First-principles data

monoclinic NbSCl (P21/m, #11); r2SCAN; net moment: 0.00 μB/formula unit
tetragonal Nb3HfGe (I4/mmm, #139); r2SCAN; net moment per formula unit: 0.00 μB